Computed values

| Crystal | Space group | Case | Functional | Remark | Result |
|---|---|---|---|---|---|
| SrHgTc2O8 | P-3m1 | - | r2SCAN+rVV10 | - | Vzz at the Sr nucleus 2.45 ×10²¹ V/m²; strontium electric field gradient (EFG) asymmetry parameter 0.00; magnitude of the Sr quadrupole coupling constant 18.1 MHz; position of the highest-frequency peak in the strontium NQR spectrum 3.01 MHz |
| YCoGa3Ge | Cmcm | - | r2SCAN with the coupling to phonons | - | Sommerfeld constant γ from r2SCAN 5.75 mJ/(mol K²) |
| Rb2K3InPb8 | R-3m | - | DFT (r2SCAN) | - | density of states effective mass for electrons 0.81 m_0; effective density of states at the conduction band edge at 300 K 1.8e+19 per cm³; CB1–CB2 separation 0.07 eV; effective mass of holes 0.16 m_0; valence band DOS mass 0.56 m_0; Nv at 300 K 1.1e+19 per cm³ |
| Sr2ZnSb2 | Cmc21 | - | r2SCAN+rVV10 and r2SCAN | signs depend on the cell's orientation | piezoelectric stress coefficient e15 -0.05 C/m2; piezoelectric stress coefficient e24 -0.26 C/m2; piezoelectric stress coefficient e31 -0.13 C/m2; piezoelectric stress coefficient e32 -0.55 C/m2; piezoelectric stress coefficient e33 0.91 C/m2 |
| F-43m SiGe(110) on F-43m GaP(110) | - | - | r2SCAN+rVV10 | - | reversible work per unit area to separate the interface into two free surfaces 2.61 J/m2; minimum atom–atom separation across the interface 2.27 angstrom |
| VSi2O6 | C2/c | - | hybrid DFT (HSE06) | - | electronic contribution to the dielectric constant 3.53; refractive index 1.88; double refraction 0.110; sub-bandgap reflectance 0.093; electronic polarizability αe 11.2 Å³ per formula unit |
| KZn4P3 | R-3m | phosphorus interstitial, at the allowed chemical potentials that minimize its formation energy | r2SCAN with HSE06 band edges | further charges may be stable | E_form (EF at midgap) 0.74 eV |
| C2H8NNaO6P2 | P-1 | - | r2SCAN+rVV10 | - | B/G 2.03; longitudinal elastic wave velocity (vl) 4.88 km s⁻¹; transverse acoustic velocity 2.66 km s⁻¹; Debye velocity 2.97 km s⁻¹; Debye temperature (ΘD) 421 K; theoretical minimum κL 1.3 W m-1 K-1 |